{"formula": "Ba3Y2ReO9", "sg": "P-3m1", "xc": "DFT (r2SCAN)", "Ba 5d PDOS at E_F (states/eV/Ba atom)": 0.038, "Y 4d PDOS at E_F (states/eV/Y atom)": 0.049, "Re 5d PDOS at E_F (states/eV/Re atom)": 1.11, "O 2p PDOS at E_F (states/eV/O atom)": 0.076}
{"formula": "CaLaY2S4", "sg": "P2/m", "xc": "DFT (r2SCAN)", "(ρλ)_max (worst transport axis) [×10⁻¹⁶ Ω m²]": 18.1}
{"formula": "In2F3", "sg": "C2/m", "xc": "hybrid DFT (HSE06)", "calculated E_g (direct) [eV]": 2.656, "50th-percentile optical transition energy [eV]": 5.158}
{"formula": "Ag2CuPS4", "sg": "I-4", "xc": "DFT (r2SCAN)", "density of states effective mass for electrons [m₀]": 0.24, "CB effective density of states at 300 K [cm⁻³]": 2.9e+18, "energy separation to the next conduction band [eV]": 0.82, "valence-band hole effective mass [m₀]": 1.2, "valence band DOS mass [m₀]": 3.3, "effective density of states for holes at T = 300 K [cm⁻³]": 1.5e+20}
{"formula": "K4VCl6", "sg": "P4/mnc", "xc": "hybrid DFT (HSE06)", "calculated band-gap energy [eV]": 4.32}
{"formula": "MgCuAuGa", "sg": "F-43m", "xc": "DFT (r2SCAN)", "N(E_F) [per eV per atom]": 0.20}
{"formula": "CaPt2Si4", "sg": "Pnma", "xc": "DFT (r2SCAN)", "ω_p [eV]": 1.92, "v_F,rms [×10⁵ m/s]": 4.97, "ρ_0 × λ [×10⁻¹⁶ Ω m²]": 69.3, "min. plasma freq. [eV]": 1.64, "largest principal value of ω_p [eV]": 2.13, "ρ × λ (best axis) [×10⁻¹⁶ Ω m²]": 59.9}
{"formula": "FeCl2F", "sg": "Pnna", "xc": "r2SCAN+U", "minimum Fe–F interatomic distance [angstrom]": 1.98, "minimum Fe–Cl interatomic distance [angstrom]": 2.39}
{"formula": "lithium hexafluorotantalate (LiTaF6)", "sg": "R-3", "case": "(11-26) face, terminated by half a layer of F, with F, half a layer of F and LiTa beneath", "xc": "DFT (r2SCAN)", "occupied surface-state level above the bulk VBM [eV]": 0.48, "tensile surface stress τ averaged over in-plane directions [N/m]": 0.1}
{"formula": "crystalline Zr3VN4 on amorphous Al2O3", "xc": "r2SCAN with HSE06 band edges", "remark": "a learned potential made the glass; doubtful", "p-SBH [eV]": 5.002}
{"formula": "MgCdHg2Se4", "sg": "P4mm", "xc": "DFT (r2SCAN)", "electronic density of states near the Fermi level (within about 0.4 eV) [states/eV per atom]": 0.331}
{"formula": "CuRhAsO6", "sg": "P-31c", "case": "at 300 K", "xc": "DFT (r2SCAN)", "wavenumber below which vibrational modes carry 50% of the heat current [cm^-1]": 89, "wavenumber below which vibrational modes carry 90% of the heat current [cm^-1]": 220}
{"formula": "TiAgCu4", "sg": "F-43m", "xc": "DFT-PBEsol", "electronic density of states near the Fermi level (within about 0.2 eV) [states/eV per atom]": 0.693, "G_H [GPa]": 70.92, "VRH Young's modulus [GPa]": 185.1, "C11 [GPa]": 238.3, "C12 [GPa]": 117.8, "C44 [GPa]": 79.08}
{"formula": "Al2AsP", "sg": "P-4m2", "case": "As on Al's site", "xc": "r2SCAN with HSE06 band edges", "double donor level (2+/+) above E_v [eV]": 0.66, "double donor level (2+/+) below E_c [eV]": 1.26, "donor level (+/0) above E_v [eV]": 1.17, "donor level (+/0) below E_c [eV]": 0.75}
{"formula": "UCo2", "sg": "Fd-3m", "xc": "DFT (r2SCAN)", "total magnetic moment per atom [μ_B/atom]": 0.27}
{"formula": "ZrMoN2", "sg": "Pnma", "case": "(101) surface", "xc": "the study of adsorption in HSE06+D4 (starting from r2SCAN's structures)", "adsorption energy of hydrogen from HSE06 with the D4 dispersion correction [eV]": -1.25}
{"formula": "C2/c Nb2O5(100) on Pnma YScO3(110)", "xc": "r2SCAN+rVV10", "W_sep [J/m^2]": 1.84, "shortest film–substrate distance [angstrom]": 1.98, "interface dipole Δ [eV]": 2.15}
{"formula": "Co2AlGa2", "sg": "P-3m1", "xc": "DFT (LDA)", "ΔH_f [eV per atom]": -0.41}
{"formula": "CsLuZnS3", "sg": "Cmcm", "xc": "r2SCAN+rVV10", "dE_g/dP [meV/GPa]": -59.7, "calculated volume deformation potential of the band gap a_V [eV]": 2.04, "calculated change in the smallest direct energy gap per unit volumetric strain [eV]": 1.61, "modulus of hydrostatic compression [GPa]": 34.2}
{"formula": "Tl3Hg2Cl7", "sg": "I4/mmm", "xc": "r2SCAN+rVV10", "E above hull [meV/atom]": 59, "cohesive energy E_c [eV per atom]": 2.47, "D_calc [g/cm³]": 5.98, "formation enthalpy with spin-orbit coupling [eV per atom]": -0.943}
{"formula": "Mn4GeSe8", "sg": "F-43m", "xc": "DFT (r2SCAN)", "rms atomic displacement of manganese per Cartesian direction at 0 K [angstrom]": 0.048, "rms atomic displacement of germanium per Cartesian direction at 0 K [angstrom]": 0.043, "rms atomic displacement of selenium per Cartesian direction at 0 K [angstrom]": 0.047}
{"formula": "Fe2(C2O4)(HPO4)2·4H2O", "sg": "P21/c", "xc": "r2SCAN+U+rVV10 shifted to the HSE06 gap", "direct optical absorption onset E_onset at 1 μm⁻¹ [eV]": 4.05, "calculated onset energy in excess of the band gap E_g [eV]": 0.01, "direct optical absorption onset E_onset at 10 μm⁻¹ [eV]": 4.15, "589 nm absorption coefficient due to k-conserving transitions [per μm]": 0.00, "theoretical maximum power conversion efficiency of a 0.5 μm thick solar cell from direct absorption [%]": 0.0}
{"formula": "La5LuYSc3Al5SiO23N", "sg": "C2", "case": "site: La1", "xc": "r2SCAN+U ΔSCF, scaled to measurement", "predicted lowest Ce³⁺ 4f → 5d excitation energy [eV]": 1.83}
{"formula": "C8H12O8Si", "sg": "P-421c", "xc": "r2SCAN+rVV10", "minimum H–C interatomic distance [angstrom]": 1.09, "minimum C–O interatomic distance [angstrom]": 1.21, "minimum Si–O interatomic distance [angstrom]": 1.64}
{"formula": "vanadium dioxide (VO2)", "sg": "C2/m", "case": "at 600 K", "xc": "r2SCAN+U", "phonon thermal conductivity (κ_ph) [W m⁻¹ K⁻¹]": 9.3, "monoisotopic lattice thermal conductivity [W m⁻¹ K⁻¹]": 9.3, "lattice thermal conductivity including grain-boundary scattering (100 nm grains) [W m⁻¹ K⁻¹]": 7.1, "lattice thermal diffusivity (D_lat) [mm²/s]": 2.7, "C_V/V [MJ/(m³ K)]": 3.41, "anharmonic phonon linewidth as a percentage of phonon frequency (weighted by heat capacity)": 3.3}
{"formula": "NiRhP", "sg": "P4/nmm", "xc": "DFT (r2SCAN)", "superconducting transition temperature for μ* = 0.10 [K]": 0.00, "superconducting transition temperature for μ* = 0.16 [K]": 0.00}
{"formula": "SrRh2Si9", "sg": "C2/c", "xc": "DFT (r2SCAN)", "E above hull [meV/atom]": 50, "cohesive energy E_c [eV per atom]": 4.92, "D_calc [g/cm³]": 4.42}
{"formula": "MnIrZn4", "sg": "C2/m", "xc": "DFT (LDA)", "electronic density of states near the Fermi level (within about 0.4 eV) [states/eV per atom]": 0.385, "highest spin magnetic moment among all atomic sites [Bohr magnetons]": 3.340}
{"formula": "CrB(010)/Sb(0001) interface, lattice match 2", "xc": "r2SCAN+rVV10", "W_sep [J/m^2]": 1.84, "shortest film–substrate distance [angstrom]": 2.46, "contact potential difference Φ(CrB) − Φ(Sb) [eV]": -0.0789}
{"formula": "TaFeCoSn", "sg": "F-43m", "xc": "DFT (r2SCAN)", "Ta 5d PDOS at E_F (states/eV/Ta atom)": 0.30, "Fe 3d PDOS at E_F (states/eV/Fe atom)": 0.28, "Co 3d PDOS at E_F (states/eV/Co atom)": 0.23, "Sn 5s PDOS at E_F (states/eV/Sn atom)": 0.004, "Sn 5p PDOS at E_F (states/eV/Sn atom)": 0.078}
{"formula": "1L-SnSe2/1L-phosphorene", "xc": "r2SCAN+rVV10", "remark": "unreliable, as it has next to no gap", "interlayer binding energy per unit area [meV/Å²]": 16.2, "interlayer distance [angstrom]": 3.44, "interface dipole Δ [eV]": 0.101}
{"formula": "CaIrZn11", "sg": "C2/m", "xc": "DFT (r2SCAN)", "ω_p [eV]": 4.86, "v_F,rms [×10⁵ m/s]": 6.32, "ρ_0 × λ [×10⁻¹⁶ Ω m²]": 14.3, "min. plasma freq. [eV]": 3.93, "largest principal value of ω_p [eV]": 5.56, "ρ × λ (best axis) [×10⁻¹⁶ Ω m²]": 11.8}